DFT results

We ran DFT-r2SCAN on Ti₂Ni₂In [P4/mbm] and found that its total magnetic moment per atom is 0.0 μB/atom.
We ran DFT-r2SCAN on YNi₂Ir₃ [P6/mmm] and found that its total magnetic moment per atom is 0.0 μB/atom.
We ran DFT-r2SCAN on BaMg [Pm-3m] and found that its total magnetic moment per atom is 0.0 μB/atom.
We ran DFT-r2SCAN on A15 W₃Si and found that its total magnetic moment per atom is 0.0 μB/atom.
When Re₂Si [I4/mmm] is calculated with DFT-PBE, the total magnetic moment per atom is 0.0 μB/atom.
When SrMn₄As₂Te₂ [I4/mmm] is calculated with r2SCAN+rVV10, the total magnetic moment per atom is 0.0 μB/atom.
We ran DFT-r2SCAN on NaPd₃SiP [Imm2] and found that its total magnetic moment per atom is 0.0 μB/atom.
When K₃Fe₂F₇ [I4/mmm] is calculated with r2SCAN+U, the total magnetic moment per atom is 0.0 μB/atom.
We ran r2SCAN+rVV10 on GaZrS₃ [P3m1] and found that its total magnetic moment per atom is 0.0 μB/atom.
We ran DFT-r2SCAN on ZnIn₃SnN₅ [Cm] and found that its total magnetic moment per atom is 0.0 μB/atom.
We ran DFT-r2SCAN on NaVTeO₅ [P2₁/c] and found that its total magnetic moment per atom is 0.0 μB/atom.
We ran DFT-r2SCAN on K₂NbVO₆ [Pm] and found that its total magnetic moment per atom is 0.0 μB/atom.